DFT results

Within DFT (PBEsol), Fe7V6 (R-3m) (remark: doubtful) is found to have a volume of the conventional unit cell (hexagonal axes) of 446.8 Å³ and a number of formula units Z of 3.